According to r²SCAN+U, trigonal Ba<sub>3</sub>FeNb<sub>2</sub>O<sub>9</sub> [P-3m1] has a cell volume V (Z = 1) of 207.9 Å³. According to GGA-PBEsol, In4GaAs3N2 [C2/m] has a volume of the conventional unit cell of 365.5 Å³ and a number of atoms in the cell of 20. According to MACE-MPA-0 (machine-learned potential), orthorhombic CaPb<sub>2</sub>Zr<sub>3</sub>O<sub>9</sub> [Amm2] has a unit cell volume (30 atoms) of 453.1 Å³ and a volume per atom of 15.10 Å³. According to PET-MAD-S 1.6 (machine-learned potential), monoclinic KTlLi<sub>4</sub>Nb<sub>2</sub>S<sub>8</sub> [Pm] has a cell volume (Z = 1) of 438.4 Å³. At the GGA-PBEsol level, orthorhombic CdAsP [I2<sub>1</sub>2<sub>1</sub>2<sub>1</sub>] shows a cell volume V of 276.5 Å³, a number of atoms in the cell of 12 and a volume per atom of 23.04 Å³. At the r²SCAN+rVV10 level, IrNb3S8 [C2/c] shows a volume of the conventional unit cell of 925.4 Å³, a number of formula units Z of 4 and a volume per atom of 19.28 Å³. At the HSE level, pyrochlore Gd<sub>2</sub>Ti<sub>2</sub>O<sub>7</sub> shows a volume of the conventional unit cell (88 atoms) of 1048 Å³. According to GGA-PBEsol, fluorite-type MgF<sub>2</sub> has a unit cell volume of 119.9 Å³ and a number of atoms in the cell of 12. According to rev-vdW-DF2, monoclinic Sn<sub>2</sub>Ge<sub>2</sub>STe<sub>3</sub> [Pm] has a volume of the unit cell of 225.7 Å³ and a number of formula units Z of 1. According to r²SCAN, tetragonal Rh<sub>2</sub>CrAl [P4/mmm] has a cell volume V (Z = 1) of 54.20 Å³. According to r²SCAN, trigonal Li<sub>2</sub>IrCuZn<sub>2</sub> [P-3m1] has a unit cell volume of 78.42 Å³ and a number of formula units Z of 1. At the r²SCAN level, GeSi2O6 [C2] shows a cell volume V (18 atoms) of 232.4 Å³. According to r²SCAN+rVV10, orthorhombic GaSCl [Pca2<sub>1</sub>] has a conventional cell volume of 283.0 Å³ and a number of atoms in the cell of 12. At the r²SCAN level, cubic Nd<sub>3</sub>Tl [Pm-3m] shows a unit cell volume (Z = 1) of 123.1 Å³. At the GGA-PBEsol level, orthorhombic Ag<sub>7</sub>Cu<sub>3</sub> [Amm2] shows a unit cell volume (Z = 2) of 302.4 Å³. At the GAM level, tetragonal MgInBr<sub>2</sub>Cl [P4/mmm] shows a cell volume V of 149.8 Å³, a number of atoms in the cell of 5 and a volume per atom of 29.96 Å³. According to r²SCAN, SiSn [R-3m] has a unit cell volume (hexagonal axes) of 324.8 Å³ and a number of atoms in the cell of 12. At the optB88-vdW level, orthorhombic TlTaS<sub>3</sub> [Pnma] shows a conventional cell volume of 471.8 Å³ and a number of formula units Z of 4. According to GGA-PBEsol, hexagonal Hf<sub>6</sub>SnBi<sub>2</sub> [P-6] has a volume of the conventional unit cell of 200.6 Å³ and a number of formula units Z of 1. According to r²SCAN, orthorhombic SrNbO<sub>2</sub>N [Ima2] has a conventional cell volume (Z = 4) of 269.0 Å³. According to PET-OMAD-S (machine-learned potential), monoclinic Cd<sub>4</sub>HgS<sub>2</sub>Te<sub>3</sub> [Cm] has a unit cell volume of 603.7 Å³, a number of formula units Z of 2 and a volume per atom of 30.19 Å³. According to GGA-PBEsol, trigonal WTa<sub>3</sub>Co<sub>7</sub>Cu [P3m1] has a unit cell volume (12 atoms) of 146.0 Å³. According to r²SCAN+rVV10, orthorhombic As<sub>2</sub>Se<sub>5</sub> [Fdd2] has a unit-cell volume (56 atoms) of 1714 Å³. According to MACE-MPA-0 (machine-learned potential), rhombohedral In<sub>5</sub>GaAlN<sub>7</sub> [R3m] has a volume of the conventional unit cell (hexagonal axes, 42 atoms) of 616.2 Å³.